Q: What does r2SCAN give for Fe2CuAl (I4/mmm)?
A: The Fe-site Vzz is 4.12 ×10²¹ V/m², the Fe-site field-gradient asymmetry parameter is 0.00, the Cu-site Vzz is -4.54 ×10²¹ V/m², the Cu-site field-gradient asymmetry parameter is 0.00, the Cu NQCC (absolute value) is 24.2 MHz and the highest pure quadrupole resonance frequency of copper is 12.1 MHz.

Q: What does r2SCAN give for Mo2Ni6Rh (C2/m, #12)?
A: The Mo-site Vzz is -2.25 ×10²¹ V/m², the Mo-site field-gradient asymmetry parameter is 0.27, the Mo NQCC (absolute value) is 1.20 MHz, the highest pure quadrupole resonance frequency of molybdenum is 0.354 MHz, the Rh-site Vzz is -8.60 ×10²¹ V/m² and the Rh-site field-gradient asymmetry parameter is 0.06.

Task: estimate the r2SCAN result for Ca2YMg2 (Cmmm, #65).
Answer: Mg-site Vzz 0.24 ×10²¹ V/m², Mg-site field-gradient asymmetry parameter 0.32, Mg NQCC (absolute value) 1.16 MHz and highest pure quadrupole resonance frequency of magnesium 0.341 MHz

Q: What does r²SCAN+U give for CaV2O(PO4)2 (Pnma)?
A: The Ca-site Vzz is 1.66 ×10²¹ V/m², the Ca-site field-gradient asymmetry parameter is 0.18, the Ca NQCC (absolute value) is 1.64 MHz and the highest pure quadrupole resonance frequency of calcium is 0.351 MHz.

Task: estimate the r2SCAN result for Sr2Ni2Ga3 (C2/m).
Answer: Sr-site Vzz -9.89 ×10²¹ V/m², Sr-site field-gradient asymmetry parameter 0.67, Sr NQCC (absolute value) 72.9 MHz, highest pure quadrupole resonance frequency of strontium 11.7 MHz, Ni-site Vzz 2.55 ×10²¹ V/m² and Ni-site field-gradient asymmetry parameter 0.94

Q: What does r2SCAN give for Sr3In2GeSi (Imm2, #44)?
A: The Ge-site Vzz is -4.83 ×10²¹ V/m², the Ge-site field-gradient asymmetry parameter is 0.08, the Ge NQCC (absolute value) is 22.9 MHz, the highest pure quadrupole resonance frequency of germanium is 3.81 MHz, the Si-site Vzz is -1.70 ×10²¹ V/m² and the Si-site field-gradient asymmetry parameter is 0.37.

Task: estimate the r2SCAN result for TiCu4ZnGa2 (P4/mmm).
Answer: Ti-site Vzz 1.11 ×10²¹ V/m², Ti-site field-gradient asymmetry parameter 0.00, Ti NQCC (absolute value) 6.61 MHz, highest pure quadrupole resonance frequency of titanium 1.42 MHz, Cu-site Vzz -1.01 ×10²¹ V/m² and Cu-site field-gradient asymmetry parameter 0.36

Q: What does r2SCAN give for CsSi2BO6 (I4_1/acd, #142)?
A: The B-site Vzz is -0.191 ×10²¹ V/m², the B-site field-gradient asymmetry parameter is 0.18, the B NQCC (absolute value) is 0.188 MHz and the highest pure quadrupole resonance frequency of boron is 0.094 MHz.

Task: estimate the r2SCAN result for Ba3RhIn2 (C2/c).
Answer: Rh-site Vzz -15.8 ×10²¹ V/m², Rh-site field-gradient asymmetry parameter 0.06, In-site Vzz -16.1 ×10²¹ V/m², In-site field-gradient asymmetry parameter 0.40, In NQCC (absolute value) 301 MHz and highest pure quadrupole resonance frequency of indium 49.5 MHz

Task: estimate the r2SCAN result for Sr3La2N4 (C2/m, #12).
Answer: La-site Vzz -34.5 ×10²¹ V/m², La-site field-gradient asymmetry parameter 0.50, La NQCC (absolute value) 172 MHz and highest pure quadrupole resonance frequency of lanthanum 35.9 MHz

Task: estimate the r2SCAN result for Ba2ZnRuO6 (Fm-3m).
Answer: Ba-site Vzz 0.00 ×10²¹ V/m², Zn-site Vzz 0.00 ×10²¹ V/m², Ru-site Vzz 0.00 ×10²¹ V/m², O-site Vzz 7.30 ×10²¹ V/m², O-site field-gradient asymmetry parameter 0.00 and O NQCC (absolute value) 4.52 MHz

Q: What does r2SCAN give for Nb3Ni2Si (Fd-3m)?
A: The Nb-site Vzz is -9.61 ×10²¹ V/m², the Nb-site field-gradient asymmetry parameter is 0.49, the Nb NQCC (absolute value) is 74.4 MHz, the highest pure quadrupole resonance frequency of niobium is 12.2 MHz, the Ni-site Vzz is -0.76 ×10²¹ V/m² and the Ni-site field-gradient asymmetry parameter is 0.00.

Task: estimate the r2SCAN result for La3InGa2 (P4/mmm, #123).
Answer: In-site Vzz -0.93 ×10²¹ V/m², In-site field-gradient asymmetry parameter 0.00, In NQCC (absolute value) 17.4 MHz, highest pure quadrupole resonance frequency of indium 2.90 MHz, Ga-site Vzz 0.20 ×10²¹ V/m² and Ga-site field-gradient asymmetry parameter 0.00

Q: What does r²SCAN+U+rVV10 give for K2CdNiCl6 (R-3m, #166)?
A: The Cd-site Vzz is -1.64 ×10²¹ V/m² and the Cd-site field-gradient asymmetry parameter is 0.04.

Task: estimate the r2SCAN result for YbAl2Ge2 (P-3m1, #164).
Answer: Al-site Vzz 0.00 ×10²¹ V/m² and Ge-site Vzz -0.02 ×10²¹ V/m²

Task: estimate the r2SCAN result for HfTiP2 (P-6m2, #187).
Answer: Hf-site Vzz -7.48 ×10²¹ V/m², Hf-site field-gradient asymmetry parameter 0.00, Hf NQCC (absolute value) 609 MHz, highest pure quadrupole resonance frequency of hafnium 131 MHz, Ti-site Vzz -2.00 ×10²¹ V/m² and Ti-site field-gradient asymmetry parameter 0.00

Task: estimate the r2SCAN result for ThZnAsN (R-3m, #166).
Answer: Th-site Vzz 11.4 ×10²¹ V/m², Th-site field-gradient asymmetry parameter 0.00, Th NQCC (absolute value) 861 MHz, highest pure quadrupole resonance frequency of thorium 258 MHz, Zn-site Vzz 2.67 ×10²¹ V/m² and Zn-site field-gradient asymmetry parameter 0.00

Task: estimate the r2SCAN result for Zr4Co2Ga5 (P2/m, #10).
Answer: Co-site Vzz 7.81 ×10²¹ V/m², Co-site field-gradient asymmetry parameter 0.37, Co NQCC (absolute value) 79.3 MHz and highest pure quadrupole resonance frequency of cobalt 16.8 MHz

Q: What does r2SCAN give for Fe2RhPd (P4/mmm, #123)?
A: The Fe-site Vzz is 2.19 ×10²¹ V/m², the Fe-site field-gradient asymmetry parameter is 0.02, the Rh-site Vzz is 1.16 ×10²¹ V/m², the Rh-site field-gradient asymmetry parameter is 0.00, the Pd-site Vzz is 2.73 ×10²¹ V/m² and the Pd-site field-gradient asymmetry parameter is 0.00.

Task: estimate the r2SCAN result for Cu2(SO4)3 (R-3).
Answer: S-site Vzz 0.97 ×10²¹ V/m², S-site field-gradient asymmetry parameter 0.44, S NQCC (absolute value) 1.63 MHz and highest pure quadrupole resonance frequency of sulfur 0.839 MHz

Task: estimate the r2SCAN result for YNb3S6 (P6_3/mcm, #193).
Answer: Y-site Vzz -9.12 ×10²¹ V/m², Y-site field-gradient asymmetry parameter 0.00, S-site Vzz -1.73 ×10²¹ V/m², S-site field-gradient asymmetry parameter 0.91, S NQCC (absolute value) 2.90 MHz and highest pure quadrupole resonance frequency of sulfur 1.64 MHz

Task: estimate the r²SCAN+rVV10 result for Ge4SeS3 (Pm, #6).
Answer: Se-site Vzz -4.10 ×10²¹ V/m² and Se-site field-gradient asymmetry parameter 0.10

Q: What does r²SCAN+rVV10 give for K6TaAs4 (P6_3mc, #186)?
A: The Ta-site Vzz is 2.22 ×10²¹ V/m², the Ta-site field-gradient asymmetry parameter is 0.00, the Ta NQCC (absolute value) is 171 MHz and the highest pure quadrupole resonance frequency of tantalum is 36.5 MHz.

Task: estimate the r²SCAN+rVV10 result for ZnScInSe3 (Cmcm).
Answer: Zn-site Vzz -2.66 ×10²¹ V/m², Zn-site field-gradient asymmetry parameter 0.37, Zn NQCC (absolute value) 7.85 MHz, highest pure quadrupole resonance frequency of zinc 2.30 MHz, Sc-site Vzz 1.89 ×10²¹ V/m² and Sc-site field-gradient asymmetry parameter 0.13

Q: What does r²SCAN+rVV10 give for CeAg2Br8 (C2/m, #12)?
A: The Ag-site Vzz is 9.89 ×10²¹ V/m², the Ag-site field-gradient asymmetry parameter is 0.33, the Ce-site Vzz is -6.92 ×10²¹ V/m² and the Ce-site field-gradient asymmetry parameter is 0.58.

Q: What does r2SCAN give for ZnAl2 (I4/mmm, #139)?
A: The Zn-site Vzz is -1.44 ×10²¹ V/m², the Zn-site field-gradient asymmetry parameter is 0.00, the Zn NQCC (absolute value) is 4.24 MHz, the highest pure quadrupole resonance frequency of zinc is 1.27 MHz, the Al-site Vzz is 0.18 ×10²¹ V/m² and the Al-site field-gradient asymmetry parameter is 0.00.

Task: estimate the r2SCAN result for Mg2Pd4Pt2B (I4/mmm, #139).
Answer: Mg-site Vzz 0.30 ×10²¹ V/m², Mg-site field-gradient asymmetry parameter 0.00, Mg NQCC (absolute value) 1.46 MHz, highest pure quadrupole resonance frequency of magnesium 0.439 MHz and Pd-site field-gradient asymmetry parameter 0.36

Task: estimate the r²SCAN+U result for CaSc2MoO6 (P1, #1).
Answer: Ca-site Vzz 2.98 ×10²¹ V/m², Ca-site field-gradient asymmetry parameter 0.24, Ca NQCC (absolute value) 2.94 MHz, highest pure quadrupole resonance frequency of calcium 0.627 MHz, Mo-site Vzz -11.0 ×10²¹ V/m² and Mo-site field-gradient asymmetry parameter 0.38

Task: estimate the r2SCAN result for La3RuSi2 (Pnma).
Answer: Ru-site Vzz 16.9 ×10²¹ V/m², Ru-site field-gradient asymmetry parameter 0.42, Ru NQCC (absolute value) 188 MHz and highest pure quadrupole resonance frequency of ruthenium 54.7 MHz

Task: estimate the r2SCAN result for MgCoGa2 (P21/c).
Answer: Mg-site Vzz -1.18 ×10²¹ V/m², Mg-site field-gradient asymmetry parameter 0.32, Mg NQCC (absolute value) 5.70 MHz, highest pure quadrupole resonance frequency of magnesium 1.68 MHz, Co-site Vzz 1.74 ×10²¹ V/m² and Co-site field-gradient asymmetry parameter 0.41

Task: estimate the r2SCAN result for YZr2Cu6 (P6/mmm, #191).
Answer: Cu-site Vzz 6.54 ×10²¹ V/m², Cu-site field-gradient asymmetry parameter 0.35, Cu NQCC (absolute value) 34.8 MHz and highest pure quadrupole resonance frequency of copper 17.8 MHz

Q: What does r2SCAN give for LiYbW2O8 (P2/c)?
A: The Li-site Vzz is 0.096 ×10²¹ V/m², the Li-site field-gradient asymmetry parameter is 0.79, the Li NQCC (absolute value) is 0.093 MHz, the highest pure quadrupole resonance frequency of lithium is 0.051 MHz, the W-site Vzz is 24.3 ×10²¹ V/m² and the W-site field-gradient asymmetry parameter is 0.89.